Simulation summary

According to r2SCAN, monoclinic V2S3 [P2_1/m, monoclinic] has a total magnetic moment per formula unit of 0.00 μ_B. According to r2SCAN, orthorhombic LiPbCl3 [Cmcm, orthorhombic] has a net moment per formula unit of 0.00 μB. At the r2SCAN level, cubic LiPtAs [F-43m, cubic] shows a net moment of 0.00 μB/formula unit. According to HSE06+D3, monoclinic Sr2MgTeO6 [C2/m, monoclinic] has a magnetic moment of 0.00 μB per formula unit. According to r2SCAN, orthorhombic HoIrSi [Pnma, orthorhombic] (remark: 4f moments left out) has a net magnetic moment of 0.00 μB/formula unit. According to r2SCAN, orthorhombic ZrTa2CoB6 [Amm2, orthorhombic] has a net magnetic moment of 0.00 μB per formula unit. At the PBE level, orthorhombic Li3SbS4 [Pmn2_1, orthorhombic] shows a net magnetic moment of 0.00 μB/formula unit. At the HSE06+D3 level, monoclinic Rb4BiBr3 [P2_1/m, monoclinic] shows a total magnetic moment of 0.00 μB per formula unit. According to r2SCAN+U, tetragonal Li2FeF4 [I4_1/amd, tetragonal] (remark: the magnetic order is undecided) has a total magnetic moment of 4.00 μB/formula unit. According to r2SCAN+rVV10, cubic BaSrNiMoO6 [F-43m, cubic] (remark: other calculations of this phase find no net moment) has a net magnetic moment of 2.0 μB per formula unit. At the r2SCAN+U level, monoclinic KPb2NpBr8 [P2/m, monoclinic] shows a net magnetic moment of 4.00 μB/formula unit. At the vdW-DF-cx level, trigonal Sc2ON2H2 [P-3m1, trigonal] shows a magnetic moment of 0.00 μB per formula unit. According to r2SCAN, AgZnSi3As5 [P1] has a total magnetic moment per formula unit of 0.00 μ_B. At the PBEsol level, D03 Fe3Ge shows a net moment of 5.15 μB/formula unit. At the revPBE level, cubic YbB6 [Pm-3m, cubic] shows a net moment per formula unit of 0.00 μB. According to r2SCAN+rVV10, La2O2Se [P-3m1] has a total magnetic moment of 0.00 μB per formula unit. At the PBEsol level, PdInGaTe3 [P3m1] shows a total magnetic moment per formula unit of 0.00 μB. According to PBEsol, orthorhombic ErSnGe [Cmcm, orthorhombic] (remark: another spin order may be lower) has a total spin moment of 2.58 μB per formula unit. According to r2SCAN+rVV10, tetragonal Sr4Sb2Te [I-42d, tetragonal] has a total magnetic moment per formula unit of 0.00 μB. According to r2SCAN, TlScF4 [I4/mcm] has a total spin moment per formula unit of 0.00 μB. At the HSE06 level, double perovskite Ba2MnWO6 [Fm-3m, cubic] shows a magnetic moment of 0.00 μB/formula unit. According to r2SCAN, tetragonal KRu2As2 [I4/mmm, tetragonal] has a total spin moment of 0.00 μB per formula unit. According to LDA+U, triclinic CuMg2As2O8 [P-1, triclinic] (remark: other calculations of this phase find no net moment) has a total magnetic moment of 1.00 μB/formula unit. According to r2SCAN+U, orthorhombic CdNiF4 [Cmmm, orthorhombic] has a total magnetic moment per formula unit of 0.00 μB. According to PBE, monoclinic Fe3CoB4 [Pm, monoclinic] has a magnetic moment per formula unit of 0.00 μB. At the PBEsol level, trigonal MnFe2Ni9 [P-3m1, trigonal] shows a magnetic moment of 14.36 μB per formula unit. At the r2SCAN level, tetragonal MnRu4Ga3 [I4/mmm, tetragonal] shows a magnetic moment of 0.00 μB per formula unit. According to r2SCAN, orthorhombic Co2NiSn3 [Cmmm, orthorhombic] has a total spin moment of 0.00 μB/formula unit. According to r2SCAN, Y2InAl2 [Cmmm] has a total magnetic moment of 0.00 μB/formula unit. According to r2SCAN+U, O′3-type Na3Co2SbO6 has a total spin moment of 6.0 μB per formula unit. At the r2SCAN+U+rVV10 level, rock-salt MnO [Fm-3m] shows a total spin moment per formula unit of 0.00 μB. According to r2SCAN, triclinic K8Sr8PbSn7HCl38F [P1, triclinic] has a total magnetic moment per formula unit of 0.00 μB.